Computed values

[DFT-r2SCAN] Sr2Pd3Cu [P63/mmc]: real part of the dielectric function at 633 nm = -2.2, dielectric loss factor ε″ at 633 nm wavelength = 19